{"formula": "Sc4Ru3Pd", "sg": "Cmmm", "xc": "GAM", "unit cell volume [Å³]": 276.3, "number of atoms in the cell": 16, "volume per atom [Å³]": 17.27}
{"formula": "K2LiSb", "sg": "Cmcm", "xc": "optB86b-vdW", "conventional cell volume (16 atoms) [Å³]": 557.8}
{"formula": "LiRhSnO4", "sg": "Imma", "xc": "DFT-r2SCAN", "volume of the conventional unit cell (Z = 4) [Å³]": 327.3}
{"formula": "SnSb2O6", "sg": "C2/c", "xc": "SOGGA11", "unit cell volume [Å³]": 480.0, "number of formula units Z": 4}
{"formula": "Nb4N2O", "sg": "P-6m2", "xc": "MS2", "unit cell volume [Å³]": 87.86, "number of formula units Z": 1}
{"formula": "hexagonal lithium antimonide", "xc": "DFT-HSE06", "volume of the unit cell (8 atoms) [Å³]": 155.7}
{"formula": "Cu4AgAl5", "sg": "P4/mmm", "xc": "HSE03", "volume of the conventional unit cell [Å³]": 141.0, "number of atoms in the cell": 10, "volume per atom [Å³]": 14.10}
{"formula": "Ga2SbBr", "sg": "P-6m2", "xc": "rev-vdW-DF2", "unit cell volume [Å³]": 240.3, "number of formula units Z": 2}
{"formula": "C16 Zr2Ni", "sg": "I4/mcm", "xc": "DFT-r2SCAN", "unit cell volume [Å³]": 219.5, "number of formula units Z": 4}
{"formula": "DyScS3", "sg": "Pnma", "xc": "r2SCANh", "unit cell volume (20 atoms) [Å³]": 423.2}
{"formula": "Ti2W5", "sg": "Fmmm", "xc": "EAM (force field)", "unit-cell volume (28 atoms) [Å³]": 457.7, "volume per atom [Å³]": 16.35}
{"formula": "PdCo8", "sg": "I4/mmm", "xc": "DFT-r2SCAN", "unit cell volume [Å³]": 204.3, "number of formula units Z": 2}